First-principles data

mBEEF run on La2ZrInO [P4/mmm] finished: cell volume V = 117.8 Å³, number of atoms in the cell = 5
r²SCAN run on Ta6PdTe [#63] finished: unit-cell volume (Z = 4) = 621.1 Å³